DFT results

When Nb4C3O2 [C2/m] is calculated with DFT-r2SCAN, the shear modulus G is 128 GPa and the E is 327 GPa.